DFT results

Fm-3m Au(100) grown on P-4m2 InGaP2(100) [zincblende (110)], coincidence cell 3 by r2SCAN+rVV10 (remark: this method failed a lab check: work of separation) -> work of separation 1.53 J/m²